{"compound": "ScSe2Tl", "space_group": "R-3m", "method": "PET-OMat-S (machine-learned potential)", "unit cell volume (hexagonal axes) [Å³]": 319.1, "number of formula units Z": 3}
{"compound": "AgBe4Au7O16", "space_group": "C2/m", "method": "r2SCAN+rVV10", "unit cell volume (56 atoms) [Å³]": 673.7}
{"compound": "CeHgF6", "space_group": "Pmn21", "method": "r²SCAN", "unit cell volume [Å³]": 209.1, "number of formula units Z": 2}
{"compound": "STe", "space_group": "P1", "method": "r2SCAN+rVV10", "unit cell volume (Z = 3) [Å³]": 171.6, "volume per atom [Å³]": 28.60}
{"compound": "chalcopyrite MgN2Si", "method": "r²SCAN", "unit cell volume [Å³]": 169.0, "number of formula units Z": 4}
{"compound": "BaCaFeH6", "space_group": "F-43m", "method": "GGA-PBE", "unit cell volume [Å³]": 426.2, "number of formula units Z": 4, "volume per atom [Å³]": 11.84}
{"compound": "Cu6FeO8", "space_group": "Fm-3m", "method": "r2SCAN+U+rVV10", "unit cell volume (Z = 4) [Å³]": 737.4}
{"compound": "CdGaPS", "space_group": "R3m", "method": "r²SCAN", "unit cell volume (hexagonal axes, Z = 3) [Å³]": 283.3}
{"compound": "F5Sb2", "space_group": "Cmmm", "method": "r2SCAN+rVV10", "unit cell volume (14 atoms) [Å³]": 293.2}
{"compound": "CoGa2Se4", "space_group": "I-42m", "method": "PBEsol0", "unit cell volume (Z = 2) [Å³]": 324.2, "volume per atom [Å³]": 23.16}
{"compound": "BrCa4HN2", "space_group": "R-3m", "method": "r²SCAN", "unit cell volume (hexagonal axes) [Å³]": 437.8, "number of atoms in the cell": 24, "volume per atom [Å³]": 18.24}
{"compound": "BTeZr2", "space_group": "R-3m", "method": "SOGGA", "unit cell volume (hexagonal axes, 12 atoms) [Å³]": 224.7}
{"compound": "Hf2O5Zn", "space_group": "Cmcm", "method": "MACE-MPA-0 (machine-learned potential)", "unit cell volume [Å³]": 440.2, "number of formula units Z": 4}
{"compound": "Lu2Na3S6Y", "space_group": "C2/m", "method": "LDA", "unit cell volume (24 atoms) [Å³]": 494.3, "volume per atom [Å³]": 20.59}
{"compound": "AlGaO3", "space_group": "P21", "method": "GGA-PBE", "unit cell volume [Å³]": 141.3, "number of formula units Z": 2, "volume per atom [Å³]": 14.13}
{"compound": "Ni4PbSnYb2", "space_group": "P4/mmm", "method": "r²SCAN", "remark": "doubtful", "unit cell volume [Å³]": 276.9, "number of formula units Z": 2, "volume per atom [Å³]": 17.31}
{"compound": "Mo3S5TaTe3", "space_group": "P3m1", "method": "rev-vdW-DF2", "unit cell volume (12 atoms) [Å³]": 249.7}
{"compound": "In2Al5P3Bi4", "space_group": "R3m", "method": "LDA", "unit cell volume (hexagonal axes, Z = 3) [Å³]": 1156}
{"compound": "O3TiZn", "space_group": "Fddd", "method": "HSE", "unit cell volume (80 atoms) [Å³]": 883.2}
{"compound": "rock salt HNa", "method": "revTPSS", "unit cell volume [Å³]": 110.6, "number of atoms in the cell": 8}
{"compound": "FInO", "space_group": "P21/c", "method": "r2SCAN+D4", "remark": "doubtful", "unit cell volume [Å³]": 149.5, "number of atoms in the cell": 12, "volume per atom [Å³]": 12.46}
{"compound": "Fr2TlAuCl6", "space_group": "Fm-3m", "method": "r2SCAN+rVV10", "unit cell volume [Å³]": 1182, "number of atoms in the cell": 40}
{"compound": "InAlTe3", "space_group": "Cc", "method": "PET-MAD-S 1.6 (machine-learned potential)", "unit cell volume [Å³]": 695.7, "number of atoms in the cell": 20}
{"compound": "Rb2CdF2I2", "space_group": "I4/mmm", "method": "GGA-PBEsol", "unit cell volume [Å³]": 391.8, "number of formula units Z": 2}